{"formula": "Mg5PdIn2", "sg": "I4/mmm", "xc": "CHGNet 0.3.0 (machine-learned potential)", "unit cell volume [Å³]": 327.4, "number of formula units Z": 2, "volume per atom [Å³]": 20.46}
{"formula": "Ni₂PtGe", "sg": "I4̄m2", "xc": "MACE-MPA-0 (machine-learned potential)", "unit cell volume [Å³]": 102.1, "number of formula units Z": 2}